{"compound": "La8Co3Ni2", "space_group": "C2/m", "method": "r2SCAN meta-GGA", "cell volume V (26 atoms) [Å³]": 742.6, "volume per atom [Å³]": 28.56}
{"compound": "orthorhombic lithium magnesium nitride", "method": "DFT (PBEsol)", "cell volume V [Å³]": 124.2, "number of formula units Z": 4}
{"compound": "Cs₂TeCl₄Br₂", "space_group": "I4/mmm", "method": "SCAN", "cell volume V [Å³]": 605.7, "number of atoms in the cell": 18}
{"compound": "Ti6Sc2N", "space_group": "P-3m1", "method": "HSE06 hybrid DFT", "cell volume V (9 atoms) [Å³]": 154.2}